Formula & Space group & System & Method & Remark & Result & lab value \\
\hline
CsInBr3 & P-1 & Se substituting for Br (site 1 of 3), 1 in 18 & GGA-PBEsol & doubtful: the cells may differ in a second way, such as a distortion that only some of them made, so their differences needn't come from the stated change & mean shortest interatomic distance from the doping site 2.549 Å & - \\
AlY$_{7}$S$_{5}$ & Cmcm & - & HSE & - & theoretical band gap 0.00 eV & - \\
SnS & Cmcm & (021) surface, ending in Sn over S, from the bulk band edges & HSE & - & E$_{vac}$ − E$_{VBM}$ 5.01 eV & SnS (Pnma): surface ionisation energy = 4.71 eV (single crystal, 300 K, XPS) \\
PaNaBr$_{6}$ & C2/m & - & r2SCAN+rVV10 & - & per-atom electron population of the occupied Pa(6d) states 2.6; per-atom electron population of the occupied Pa(5f) states 1.6; barycentre of the filled part of the Pa 5f band referenced to the valence band edge E$_{v}$ -0.94 eV; per-atom electron population of the occupied Br(4p) states 5.2; barycentre of the filled part of the Br 4p band referenced to the valence band edge E$_{v}$ -1.24 eV & - \\
FeSb2 & I4/mcm & - & HSEsol & - & softest optical mode frequency at q = 0 (negative if unstable) 49.77 1/cm & - \\
ZrMnSr$_{2}$Se$_{5}$ & Cmc2$_{1}$ & - & r2SCAN+rVV10 & - & modulus of the zirconium nuclear quadrupole coupling e²Qq/h 27.8 MHz; highest NQR transition frequency for Zr 8.27 MHz & - \\
AgBa$_{3}$ & Immm & - & r²SCAN & - & imaginary part of the interband dielectric function at 0.5 eV 37; imaginary part of the interband dielectric function at 0.75 eV 30; imaginary part of the interband dielectric function at 1 eV 25; imaginary part of the interband dielectric function at 1.25 eV 16; imaginary part of the interband dielectric function at 1.5 eV 12; imaginary part of the interband dielectric function at 2 eV 8.5 & - \\
zirconium tetrachloride & I$\bar{4}$2m & - & r2SCAN+D3(BJ) & without LO-TO splitting & ω$_{max}$(Γ) 406 1/cm & - \\